DFT results

1. PrAgAs$_{2}$(102) (P4/nmm, no. 129): r2SCAN r2SCAN E$_{ads}$(H$_{2}$, molecular) -0.15 eV
2. CaPt2Zn4 (P42/mnm), (100) surface: r2SCAN r2SCAN E$_{ads}$(H$_{2}$, molecular) -0.09 eV
3. antiperovskite Co$_{3}$InN(100): r2SCAN r2SCAN E$_{ads}$(H$_{2}$, molecular) -0.09 eV